First-principles data

Calculations on C₈H₆ClNO₄ [P1̄, no. 2] with r2SCAN+rVV10 yield a cell volume of 413.6 Å³, a number of formula units Z of 2 and a volume per atom of 10.34 Å³.
With SG4, we obtain for MoAlN2 [I41/amd] a unit cell volume (16 atoms) of 146.6 Å³.
With GGA-PBEsol, we obtain for Nb₃ZrSi₄ [Pmm2, no. 25] a volume of the unit cell of 127.4 Å³ and a number of formula units Z of 1.
With r²SCAN, we obtain for Mg4S2SeTe [P-4m2] a volume of the unit cell of 207.6 Å³, a number of formula units Z of 1 and a volume per atom of 25.95 Å³.
Calculations on Ta₂Ba₃O₃S₄ [P6₃, no. 173] with SevenNet-0 (machine-learned potential) yield a unit cell volume (Z = 2) of 581.0 Å³.
With r2SCAN+rVV10, we obtain for hexagonal BN a unit cell volume of 35.39 Å³, a number of atoms in the cell of 4 and a volume per atom of 8.848 Å³.
With r²SCAN, we obtain for BaCu2 [P-3m1] a unit-cell volume of 192.4 Å³, a number of formula units Z of 2 and a volume per atom of 32.07 Å³.
Calculations on LiPdAl2 [Fm-3m] with GGA-PBEsol yield a cell volume of 221.2 Å³ and a number of formula units Z of 4.
With GGA-PBEsol, we obtain for LaB₂C₂ [P4/mbm, no. 127] a conventional cell volume of 113.3 Å³ and a number of atoms in the cell of 10.
Calculations on ZnCd₂S₂Se [Imm2, no. 44] with GGA-PBEsol yield a unit cell volume (12 atoms) of 285.0 Å³.
With PET-OMat-S (machine-learned potential), we obtain for CuNb₇ [I4/mmm, no. 139] a volume of the conventional unit cell (16 atoms) of 282.7 Å³ and a volume per atom of 17.67 Å³.
Calculations on AlRhF6 [R-3] with GGA-PBEsol yield a conventional cell volume (hexagonal axes) of 268.3 Å³ and a number of formula units Z of 3.
With r2SCAN+rVV10, we obtain for ScGe₂SbTe₆ [R3, no. 146] a unit-cell volume (hexagonal axes, Z = 3) of 960.3 Å³.
With r²SCAN, we obtain for K4MnOF4 [R3m] a cell volume (hexagonal axes, 60 atoms) of 1034 Å³.
Calculations on NbTa₂Ge₆ [C222, no. 21] with PET-OMat-S (machine-learned potential) yield a cell volume of 296.3 Å³ and a number of atoms in the cell of 18.
Calculations on InAu [Cmcm, no. 63] with r²SCAN yield a unit cell volume of 168.8 Å³ and a number of formula units Z of 4.